Computed values

Calculations on NbCrAl (Amm2) with r²SCAN yield a mean Bader charge (Nb) of 0.52 e.
Calculations on MgHfZn$_3$ (Cmcm, orthorhombic) with r²SCAN yield a mean Bader charge (Mg) of 1.49 e, a mean Bader charge (Hf) of 1.32 e and a mean Bader charge (Zn) of -0.93 e.
With r²SCAN+rVV10, we obtain for Rb2NaSbCl6 (P21/c) a mean Bader charge (Rb) of 0.88 e, a mean Bader charge (Na) of 0.88 e, a mean Bader charge (Sb) of 1.71 e and a mean Bader charge (Cl) of -0.72 e.
Calculations on C$_{15}$H$_{13}$HgNOS$_2$ (Cc, monoclinic) with r²SCAN+rVV10 yield a mean Bader charge (N) of -1.31 e, a mean Bader charge (H) of 0.07 e, a mean Bader charge (Hg) of 0.58 e, a mean Bader charge (C) of 0.07 e, a mean Bader charge (O) of -1.21 e and a mean Bader charge (S) of 0.04 e.
With r²SCAN+U, we obtain for PtCrTaO$_6$ (P4$_2$nm, tetragonal) a mean Bader charge (Pt) of 1.72 e, a mean Bader charge (Cr) of 1.93 e, a mean Bader charge (Ta) of 3.05 e and a mean Bader charge (O) of -1.12 e.
With r²SCAN, we obtain for Mg$_2$Fe$_{12}$P$_7$ (Pm, monoclinic) a mean Bader charge (Mg) of 1.68 e, a mean Bader charge (Fe) of 0.39 e and a mean Bader charge (P) of -1.16 e.
With r²SCAN+rVV10, we obtain for AgAuSnSe$_4$ (Imma, orthorhombic) a mean Bader charge (Ag) of 0.32 e, a mean Bader charge (Au) of 0.22 e, a mean Bader charge (Sn) of 1.34 e and a mean Bader charge (Se) of -0.47 e.
Calculations on Pd3Pt4Ag2 (P3m1) with r²SCAN yield a mean Bader charge (Pd) of 0.03 e, a mean Bader charge (Pt) of -0.10 e and a mean Bader charge (Ag) of 0.16 e.
With r²SCAN, we obtain for Y8RhPt5 (I-4) a mean Bader charge (Y) of 1.66 e, a mean Bader charge (Rh) of -2.20 e and a mean Bader charge (Pt) of -2.22 e.
Calculations on SrSnO$_3$ (Imma, orthorhombic) with r²SCAN yield a mean Bader charge (Sr) of 1.63 e, a mean Bader charge (Sn) of 2.59 e and a mean Bader charge (O) of -1.41 e.
With r²SCAN, we obtain for PtZnAl$_2$ (Cmcm, orthorhombic) a mean Bader charge (Pt) of -3.13 e, a mean Bader charge (Zn) of 0.29 e and a mean Bader charge (Al) of 1.42 e.
With r²SCAN, we obtain for Rb3SrPb2F9 (P-3m1) a mean Bader charge (Rb) of 0.92 e, a mean Bader charge (Sr) of 1.70 e, a mean Bader charge (Pb) of 1.57 e and a mean Bader charge (F) of -0.84 e.
With r²SCAN, we obtain for Mg$_2$Ga$_6$Al (Amm2, orthorhombic) a mean Bader charge (Mg) of 1.52 e, a mean Bader charge (Ga) of -0.57 e and a mean Bader charge (Al) of 0.39 e.
Calculations on Y6Ag5Ge (Cmmm) with r²SCAN yield a mean Bader charge (Y) of 1.60 e, a mean Bader charge (Ag) of -1.53 e and a mean Bader charge (Ge) of -1.93 e.
With r²SCAN+rVV10, we obtain for C28H16Cu2F8N2O10 (P-1) a mean Bader charge (N) of -1.33 e, a mean Bader charge (H) of 0.23 e, a mean Bader charge (Cu) of 1.23 e, a mean Bader charge (C) of 0.51 e, a mean Bader charge (O) of -1.23 e and a mean Bader charge (F) of -0.68 e.
With r²SCAN, we obtain for Ag2VF7 (C2/c) a mean Bader charge (Ag) of 0.87 e, a mean Bader charge (V) of 2.58 e and a mean Bader charge (F) of -0.62 e.
With r²SCAN+rVV10, we obtain for (NF$_4$)(BF$_4$) (Pbcm, orthorhombic) a mean Bader charge (B) of 2.52 e, a mean Bader charge (N) of 1.43 e and a mean Bader charge (F) of -0.49 e.
Calculations on Y$_6$PTe$_3$S$_2$ (C2/m, monoclinic) with r²SCAN+rVV10 yield a mean Bader charge (Y) of 1.69 e, a mean Bader charge (P) of -2.27 e, a mean Bader charge (Te) of -1.43 e and a mean Bader charge (S) of -1.78 e.
Calculations on Ti$_2$MnGa (P4/mmm, tetragonal) with r²SCAN yield a mean Bader charge (Ti) of 1.15 e, a mean Bader charge (Mn) of -1.18 e and a mean Bader charge (Ga) of -1.11 e.
Calculations on Na$_2$VBr$_4$ (Cmmm, orthorhombic) with r²SCAN+U+rVV10 yield a mean Bader charge (Na) of 0.87 e, a mean Bader charge (V) of 1.35 e and a mean Bader charge (Br) of -0.77 e.
With r²SCAN, we obtain for YSiBO$_5$ (P3$_1$, trigonal) a mean Bader charge (Y) of 2.35 e, a mean Bader charge (Si) of 3.32 e, a mean Bader charge (B) of 2.44 e and a mean Bader charge (O) of -1.62 e.
With r²SCAN, we obtain for Mg2AgAu (P4/mmm) a mean Bader charge (Mg) of 1.59 e, a mean Bader charge (Ag) of -1.29 e and a mean Bader charge (Au) of -1.89 e.
Calculations on Al$_2$(B$_3$O$_7$)(OH) (Pnma, orthorhombic) with r²SCAN yield a mean Bader charge (Al) of 2.60 e, a mean Bader charge (H) of 0.65 e, a mean Bader charge (B) of 2.43 e and a mean Bader charge (O) of -1.64 e.
With r²SCAN, we obtain for VZn (Cmme, orthorhombic) a mean Bader charge (V) of 0.29 e and a mean Bader charge (Zn) of -0.29 e.